Q: What does r²SCAN+rVV10 give for amorphous Ca36Al33Si31 oxide (remark: a learned potential made the glass)?
A: The average BEC of Al is 2.59 e, the average BEC of Ca is 2.35 e, the average BEC of O is -1.79 e and the average BEC of Si is 3.00 e.

Q: What does r²SCAN+rVV10 give for a-BAlSiO$_{x}$ (B:Al:Si = 47:33:20) (remark: a learned potential made the glass)?
A: The average BEC of Al is 2.72 e, the average BEC of B is 2.22 e, the average BEC of O is -1.61 e and the average BEC of Si is 3.20 e.

Q: What does r²SCAN+rVV10 give for amorphous Al78Hf16Ta6 oxide (remark: a learned potential made the glass)?
A: The average BEC of Al is 2.89 e, the average BEC of Hf is 4.62 e, the average BEC of O is -2.01 e and the average BEC of Ta is 5.11 e.

Q: What does r²SCAN+rVV10 give for amorphous Ta83Hf11Ti6 oxide (remark: a learned potential made the glass)?
A: The average BEC of Hf is 5.44 e, the average BEC of O is -2.48 e, the average BEC of Ta is 6.14 e and the average BEC of Ti is 4.85 e.

Task: estimate the r²SCAN+rVV10 result for amorphous In75Hf20Ga5 oxide (remark: a learned potential made the glass).
Answer: average BEC of Ga 3.01 e, average BEC of Hf 4.86 e, average BEC of In 3.31 e and average BEC of O -2.25 e

Task: estimate the r²SCAN+rVV10 result for a-TaSiHfO$_{x}$ (Ta:Si:Hf = 40:39:21) (remark: a learned potential made the glass).
Answer: average BEC of Hf 4.75 e, average BEC of O -2.13 e, average BEC of Si 3.70 e and average BEC of Ta 5.58 e

Task: estimate the r²SCAN+rVV10 result for a-Si-Zr-O (cation ratio Si:Zr = 78:22) (remark: a learned potential made the glass).
Answer: average BEC of O -1.78 e, average BEC of Si 3.35 e and average BEC of Zr 4.30 e

Task: estimate the r²SCAN+rVV10 result for amorphous Hf74Ti26 oxide (remark: a learned potential made the glass).
Answer: average BEC of Hf 5.14 e, average BEC of O -2.54 e and average BEC of Ti 4.85 e

Task: estimate the r²SCAN+rVV10 result for a-HfAlTiO$_{x}$ (Hf:Al:Ti = 71:22:7) (remark: a learned potential made the glass).
Answer: average BEC of Al 2.99 e, average BEC of Hf 4.96 e, average BEC of O -2.39 e and average BEC of Ti 4.62 e

Task: estimate the r²SCAN+rVV10 result for amorphous Si33Te67 (remark: a learned potential made the glass).
Answer: average BEC of Si 1.69 e and average BEC of Te -0.83 e